DFT results

crystal; symmetry; functional; result
monoclinic Pd2Mg; #12; r²SCAN; "real part of the relative permittivity at 633 nm -7.9; ε2 at 633 nm 22"
LuPu2O6; Immm; r²SCAN+U; "⟨V_Bader⟩(Lu) 11.5 Å³; ⟨V_Bader⟩(Pu) 14.6 Å³; ⟨V_Bader⟩(O) 12.0 Å³"
tetragonal Ba4RbP3O; #140; r²SCAN+rVV10; "occupation n_2p per O atom 5.2; occupied O 2p band center relative to the valence band maximum -2.95 eV"
tetragonal Zn3Au4Sr2Si; #115; r²SCAN; atomic volume 20.9 A^3/atom